[PBEsol] Cs2LiVO4 [#36]: unit cell volume = 591.6 Å³, number of atoms in the cell = 32, volume per atom = 18.49 Å³
[r2SCAN+rVV10] AcAsSe [P4/nmm]: unit cell volume = 165.1 Å³, number of formula units Z = 2
[r2SCAN] RbU2O6 [Ima2]: unit cell volume (Z = 4) = 662.0 Å³
[r2SCAN] Rh4ZnAl3 [#47]: unit cell volume (8 atoms) = 105.5 Å³, volume per atom = 13.19 Å³